{"compound": "Ga4Sb3As", "space_group": "I-42m", "system": "holes", "method": "HSE06 + SOC", "absolute Seebeck coefficient S(T = 600 K) at doping level N = 1e+18 cm⁻³ [μV/K]": 498, "absolute Seebeck coefficient S(T = 600 K) at doping level N = 1e+19 cm⁻³ [μV/K]": 304, "absolute Seebeck coefficient S(T = 600 K) at doping level N = 1e+20 cm⁻³ [μV/K]": 137}
{"compound": "Hf2TlC MAX phase", "system": "free holes", "method": "HSE06 + SOC", "absolute Seebeck coefficient S(T = 600 K) at doping level N = 1e+21 cm⁻³ [μV/K]": 9}
{"compound": "AlSnSe", "space_group": "R-3m, No. 166", "system": "free holes", "method": "r2SCAN + SOC", "remark": "The undoped crystal's own electrons and holes change the coefficient by 10 μV/K or more up to 10²⁰ per cm³ at 300 K, up to 10²⁰ at 600 K and up to 10²¹ at 900 K, and the second set's often at heavier doping and lower temperature too. Those values, of which some even have their sign reversed, hang on the overlap, and on giving electrons and holes the same relaxation time. r2SCAN can close a real gap. HSE06 gives these bands no gap", "absolute Seebeck coefficient S(T = 600 K) at doping level N = 1e+18 cm⁻³ [μV/K]": -21, "absolute Seebeck coefficient S(T = 600 K) at doping level N = 1e+19 cm⁻³ [μV/K]": -21, "absolute Seebeck coefficient S(T = 600 K) at doping level N = 1e+20 cm⁻³ [μV/K]": -18, "absolute Seebeck coefficient S(T = 600 K) at doping level N = 1e+21 cm⁻³ [μV/K]": 13}
{"compound": "DySBr", "space_group": "Pmmn", "system": "electrons", "method": "r2SCAN + SOC", "absolute Seebeck coefficient S(T = 600 K) at doping level N = 1e+18 cm⁻³ [μV/K]": -698, "absolute Seebeck coefficient S(T = 600 K) at doping level N = 1e+19 cm⁻³ [μV/K]": -501, "absolute Seebeck coefficient S(T = 600 K) at doping level N = 1e+20 cm⁻³ [μV/K]": -314, "absolute Seebeck coefficient S(T = 600 K) at doping level N = 1e+21 cm⁻³ [μV/K]": -156}
{"compound": "YZnPO", "space_group": "R-3m, No. 166", "system": "free holes", "method": "HSE06 + SOC", "absolute Seebeck coefficient S(T = 600 K) at doping level N = 1e+18 cm⁻³ [μV/K]": 600, "absolute Seebeck coefficient S(T = 600 K) at doping level N = 1e+19 cm⁻³ [μV/K]": 402, "absolute Seebeck coefficient S(T = 600 K) at doping level N = 1e+20 cm⁻³ [μV/K]": 209, "absolute Seebeck coefficient S(T = 600 K) at doping level N = 1e+21 cm⁻³ [μV/K]": 45}
{"compound": "RbScS2", "space_group": "R-3m, No. 166", "system": "free holes", "method": "r2SCAN + SOC", "absolute Seebeck coefficient S(T = 600 K) at doping level N = 1e+18 cm⁻³ [μV/K]": 641, "absolute Seebeck coefficient S(T = 600 K) at doping level N = 1e+19 cm⁻³ [μV/K]": 444, "absolute Seebeck coefficient S(T = 600 K) at doping level N = 1e+20 cm⁻³ [μV/K]": 253, "absolute Seebeck coefficient S(T = 600 K) at doping level N = 1e+21 cm⁻³ [μV/K]": 84}
{"compound": "BaGa4O7", "space_group": "Pmn21", "system": "holes", "method": "r2SCAN + SOC", "absolute Seebeck coefficient S(T = 600 K) at doping level N = 1e+18 cm⁻³ [μV/K]": 765, "absolute Seebeck coefficient S(T = 600 K) at doping level N = 1e+19 cm⁻³ [μV/K]": 567, "absolute Seebeck coefficient S(T = 600 K) at doping level N = 1e+20 cm⁻³ [μV/K]": 369, "absolute Seebeck coefficient S(T = 600 K) at doping level N = 1e+21 cm⁻³ [μV/K]": 173}
{"compound": "LiMgAuSn", "space_group": "F-43m, No. 216", "system": "n-type carriers", "method": "HSE06 + SOC", "absolute Seebeck coefficient S(T = 600 K) at doping level N = 1e+18 cm⁻³ [μV/K]": -1, "absolute Seebeck coefficient S(T = 600 K) at doping level N = 1e+19 cm⁻³ [μV/K]": -1, "absolute Seebeck coefficient S(T = 600 K) at doping level N = 1e+20 cm⁻³ [μV/K]": -1, "absolute Seebeck coefficient S(T = 600 K) at doping level N = 1e+21 cm⁻³ [μV/K]": -3}